CdCu2GeSe2S2 (Fmm2, no. 42), F atom occupying a S lattice site, growth conditions most conducive to defect formation
functional: r2SCAN with HSE06 band edges
ΔH_f (E_F = E_VBM + E_g/2): 1.15 eV

CaBaO2 (Pnma, no. 62), missing Ba atom, growth conditions most conducive to defect formation
functional: r2SCAN with HSE06 band edges
remark: further charges may be stable
ΔH_f (E_F = E_VBM + E_g/2): 0.42 eV

Ba2MgB2O6 (R-3m, no. 166), Dy atom occupying a Ba lattice site, growth conditions most conducive to defect formation
functional: r2SCAN with HSE06 band edges
ΔH_f (E_F = E_VBM + E_g/2): 1.14 eV

ScWN3 (P21/m), interstitial H, in the growth that favours it most
functional: r2SCAN with HSE06 band edges
remark: further charges may be stable
ΔH_f (E_F = E_VBM + E_g/2): 0.12 eV

zinc selenite (ZnSeO3) (Pnma, no. 62), Li atom occupying a Zn lattice site, growth conditions most conducive to defect formation
functional: r2SCAN with HSE06 band edges
remark: further charges may be stable
ΔH_f (E_F = E_VBM + E_g/2): -0.43 eV

CaAl2Si2-type Cd2BaAs2, Cd antisite on the As site, growth conditions most conducive to defect formation
functional: r2SCAN+rVV10 with HSE06 band edges
remark: further charges may be stable
ΔH_f (E_F = E_VBM + E_g/2): 2.14 eV

LaSi2P6 (Cmc21, no. 36), missing P atom, Wyckoff site 4a, (x, y, z) = (0, 0.08, 0.72), atomic chemical potentials minimizing the defect formation energy
functional: r2SCAN with HSE06 band edges
ΔH_f (E_F = E_VBM + E_g/2): 1.93 eV

Zn4P6ON12 (I-43m, no. 217), N antisite on the Zn site, chemical potential limit: equilibrium with host decomposition phases
functional: r2SCAN with HSE06 band edges
ΔH_f (E_F = E_VBM + E_g/2): 6.94 eV

Ti3GeO8 (C222, no. 21), F atom occupying an O lattice site, position 8l, fractional coordinates 0.25, 0.46, 0.75, optimal growth conditions for incorporating the defect
functional: r2SCAN with HSE06 band edges
remark: further charges may be stable
ΔH_f (E_F = E_VBM + E_g/2): -1.05 eV

SrZnSn(PO4)2 (P-1), In on Sn's site, in the growth that favours it most
functional: r2SCAN with HSE06 band edges
ΔH_f (E_F = E_VBM + E_g/2): 0.80 eV

BeCd2O3 (Cmc21, no. 36), Y atom occupying a Cd lattice site, growth conditions most conducive to defect formation
functional: r2SCAN with HSE06 band edges
remark: further charges may be stable
ΔH_f (E_F = E_VBM + E_g/2): -0.85 eV

RuMg2LiH7 (P63/mmc, no. 194), Zn atom occupying a Li lattice site, chemical potential limit: equilibrium with host decomposition phases
functional: r2SCAN with HSE06 band edges
ΔH_f (E_F = E_VBM + E_g/2): 0.60 eV

LiRb5O2Te (P4/mmm, no. 123), H at an interstitial site, growth conditions most conducive to defect formation
functional: r2SCAN+rVV10 with HSE06 band edges
ΔH_f (E_F = E_VBM + E_g/2): 0.06 eV

Al2O3 (Pna21), S on O's site, site 4a at 0.02 0.82 0.13, in the growth that favours it most
functional: r2SCAN with HSE06 band edges
remark: further charges may be stable
ΔH_f (E_F = E_VBM + E_g/2): 2.72 eV

Mg2TeSe (P3m1, no. 156), Li atom occupying a Mg lattice site, Wyckoff site 1a, (x, y, z) = (0, 0, 0), atomic chemical potentials minimizing the defect formation energy
functional: r2SCAN+rVV10 with HSE06 band edges
remark: further charges may be stable
ΔH_f (E_F = E_VBM + E_g/2): 0.29 eV

CaGeSiO5 (C2/c, no. 15), P atom occupying a Si lattice site, growth conditions most conducive to defect formation
functional: r2SCAN with HSE06 band edges
remark: further charges may be stable
ΔH_f (E_F = E_VBM + E_g/2): 0.14 eV

Cu2CdGeTe4 (I-42m), Al on Ge's site, in the growth that favours it most
functional: r2SCAN+rVV10 with HSE06 band edges
ΔH_f (E_F = E_VBM + E_g/2): 0.17 eV

Y2SiO5 (P21/c), O vacancy, site 4e at 0.29 0.07 0.34, in the growth that favours it most
functional: r2SCAN with HSE06 band edges
ΔH_f (E_F = E_VBM + E_g/2): 0.62 eV

MgHg3S4 (P-43m), S vacancy, in the growth that favours it most
functional: r2SCAN+rVV10 with HSE06 band edges
ΔH_f (E_F = E_VBM + E_g/2): 0.91 eV

Cu3Ag3P2S8 (P1, no. 1), Cd atom occupying an Ag lattice site, Wyckoff site 1a, (x, y, z) = (0.01, 0.47, 0.74), atomic chemical potentials minimizing the defect formation energy
functional: r2SCAN with HSE06 band edges
remark: further charges may be stable
ΔH_f (E_F = E_VBM + E_g/2): 0.96 eV

BaCu2GeS4 (P3121), K on Ba's site, in the growth that favours it most
functional: r2SCAN with HSE06 band edges
ΔH_f (E_F = E_VBM + E_g/2): -0.09 eV

zinc-blende GaAs (F-43m), interstitial Mg, in the growth that favours it most
functional: r2SCAN with HSE06 band edges
ΔH_f (E_F = E_VBM + E_g/2): 2.00 eV

Y2MoO12Se3 (P-1, no. 2), Y self-interstitial, growth conditions most conducive to defect formation
functional: r2SCAN with HSE06 band edges
ΔH_f (E_F = E_VBM + E_g/2): 4.44 eV

LT-PtTiGe, B atom occupying a Ge lattice site, growth conditions most conducive to defect formation
functional: r2SCAN with HSE06 band edges
remark: further charges may be stable
ΔH_f (E_F = E_VBM + E_g/2): 2.53 eV